First-principles data

K4H3F (I4/mmm) was studied in SevenNet-0+D3(BJ) (machine-learned potential), where its unit cell volume (16 atoms) equals 332.0 Å³ and its volume per atom equals 20.75 Å³.
tantalum(IV) carbide (P6_3mc) was studied in GGA-PBEsol, where its unit cell volume (Z = 4) equals 109.8 Å³.